PBE+D3(BJ) gives a 2D sheet of HfSeTe (P3m1) (1 layer thick) a cleaving energy of 0.46 J m⁻². PBE+D3(BJ) gives a 2D sheet of HfTe₂ (P3̄m1) (layer count 2) a cleaving energy of 0.54 J m⁻². PBE+D3(BJ) predicts that a 2D sheet of β-GaS (P6₃/mmc) (layer count 3) has a cleaving energy of 0.29 J m⁻². PBE+D3(BJ) gives a sheet of 1T-HfSe2 (P-3m1) (4 layers) a cleaving energy of 0.47 J m⁻². DFT (r2SCAN) predicts that a 2D sheet of BN (P6̄m2) (1 layer thick) (remark: doubtful: it includes the strain energy of another functional's geometry) has a cleaving energy of 0.10 J m⁻². DFT (LDA) gives a sheet of graphite (C) (P63/mmc) (5 layers) (remark: doubtful) a cleaving energy of 0.19 J m⁻². PET-OMat-S+D3(BJ) (machine-learned potential) gives a 2D sheet of Hf₂ZrS₆ (C2/m) (layer count 2) a cleaving energy of 0.43 J m⁻². PBE+D3(BJ) gives a 2D sheet of ordered GaTe₀.₅Se₀.₅ (P3m1) (1 layer thick) a cleaving energy of 0.31 J m⁻². r²SCAN+rVV10 gives a 2D sheet of MgP₂SnS₆ (C2) (layer count 2) a cleaving energy of 0.24 J m⁻². MACE-MPA-0+D3(BJ) (machine-learned potential) predicts that a 2D sheet of ordered InSe₀.₅S₀.₅ (Cm) (layer count 2) has a cleaving energy of 0.31 J m⁻². DFT (LDA) gives a 2D sheet of CdI2-type PtSe₂ (1 layer thick) a cleaving energy of 0.39 J m⁻². PBE+D3 gives a 2D sheet of ordered GaSe₀.₅S₀.₅ (P3̄m1) (1 layer thick) a cleaving energy of 0.27 J m⁻². PBE+D3(BJ) gives a 2D sheet of Bi₂Te₃ (R3̄m) (1 layer thick) a cleaving energy of 0.46 J m⁻². rVV10 gives a 2D sheet of WTe₂ (R3m) (layer count 2) a cleaving energy of 0.46 J m⁻².